| Compound | Symmetry | Theory | Result |
|---|---|---|---|
| Ti2N | R-3m | TPSS | unit cell volume (hexagonal axes, 9 atoms) 111.9 Å³ |
| HfZrS4 | P-3m1 | PBE+D3(BJ) | unit cell volume (6 atoms) 129.9 Å³ |
| Ca2TiSnO6 | P4/mmm | rigid-ion Morse (force field) | unit cell volume 121.5 Å³; number of formula units Z 1; volume per atom 12.15 Å³ |
| Sc2Ge2Se5 | P-3m1 | DFT (LDA) | unit cell volume (9 atoms) 199.5 Å³ |
| cubic BaSnO3 | Pm-3m | hybrid DFT (HSE06) | unit cell volume 70.17 Å³; number of formula units Z 1; volume per atom 14.03 Å³ |
| Y15CuTi15MoO56 | C2 | DFT (r2SCAN) | unit cell volume (Z = 2) 2061 Å³ |
| PtNi3GeSi3 | Pm | DFT (PBE) | unit cell volume (8 atoms) 107.3 Å³; volume per atom 13.41 Å³ |
| Sr8Ca7CrO16 | P-1 | r²SCAN0 | unit cell volume (32 atoms) 484.8 Å³ |
| TaNb2C | Cmmm | DFT (r2SCAN) | unit cell volume (Z = 2) 121.7 Å³ |
| Sr2Fe(CO3)F5 | P21/c | r²SCAN+U | unit cell volume 644.6 Å³; number of formula units Z 4 |
| KAgVF6 | F-43m | DFT (PBEsol) | unit cell volume (Z = 4) 597.9 Å³ |
| CdIn2HfO6 | R3 | DFT (PBEsol) | unit cell volume (hexagonal axes) 386.3 Å³; number of formula units Z 3 |
| ordered Si0.5Ge0.5S2 | P2_1 | MACE-MPA-0 (machine-learned potential) | unit cell volume 300.8 Å³; number of atoms in the cell 12 |
| LaRuCo2 | R3m | DFT (PBEsol) | unit cell volume (hexagonal axes, Z = 3) 218.6 Å³ |
| Pd2Sn3Pb | Pn-3m | DFT (PBEsol) | unit cell volume 277.0 Å³; number of atoms in the cell 12 |
| Cu2NiAl | F-43m | DFT (r2SCAN) | unit cell volume (16 atoms) 186.5 Å³ |
| CdZn5Te6 | Pmm2 | PET-OMAD-S (machine-learned potential) | unit cell volume (Z = 1) 347.7 Å³ |
| ordered Cd0.5Hg0.5O | P4/mmm | hybrid DFT (HSE06) | unit cell volume (4 atoms) 54.66 Å³ |
| NaAg5Se | P4/nmm | r²SCAN+rVV10 | unit cell volume 261.9 Å³; number of atoms in the cell 14 |
| K3BaSe2Br | P4/mmm | PET-OMat-S (machine-learned potential) | unit cell volume (7 atoms) 290.8 Å³ |
| RhNbO4 | C2/m | DFT (r2SCAN) | unit cell volume (24 atoms) 312.5 Å³; volume per atom 13.02 Å³ |
| InGeP | P3m1 | DFT (r2SCAN) | unit cell volume (Z = 2) 148.8 Å³; volume per atom 24.80 Å³ |
| TiZrIn | P6_3/mmc | DFT (PBEsol) | unit cell volume 118.1 Å³; number of formula units Z 2 |
| RuCo3GeSi3 | R3 | DFT (PBEsol) | unit cell volume (hexagonal axes, 24 atoms) 277.1 Å³ |